Calculated properties

formula	symmetry	method	mean density of states in a window of roughly ±0.2 eV centred on E_F [states/eV per atom]	Fermi-surface average of v_F [10⁵ m/s]
NbPt	Pmma	HSE06 hybrid DFT	0.612	5.036